Calculated properties

Compound, Symmetry, Theory, Bulk modulus [GPa]
Fe7Al3, "C2/m, no. 12", r²SCAN, 150
Sr2Au, "I4/mcm, no. 140", PET-MAD-S 1.6 (machine-learned potential), 26
LuTa3O9, "P21/m, no. 11", r²SCAN, 154
C7H14NNaO9P2, "P-1, no. 2", r2SCAN+rVV10, 27
Hf3N, "R-3c, no. 167", r²SCAN, 160
CaNi2In2, C2/m, r²SCAN, 71
BiPdO2, "P21/m, no. 11", r²SCAN, 58
KBaPb2Hf2TiTaS12, "P-1, no. 2", r²SCAN, 40
Ta2Co3Si, "P63/mmc, no. 194", r²SCAN, 266
trirutile iron(III) tellurate, -, r2SCAN+U, 203
La2MgGa, "P4/mmm, no. 123", r²SCAN, 41
SrMoIr, "P4/nmm, no. 129", HSE12s, 77
MnFe7(PO4)8, Pm, r2SCAN+U, 60
ZnMnTeSe, "R3m, no. 160", r2SCAN+rVV10, 53
Ba2OTe, "P4/nmm, no. 129", r2SCAN+rVV10, 41
Hf3Zr3W4N6S8Br4F2, R3, r²SCAN, 35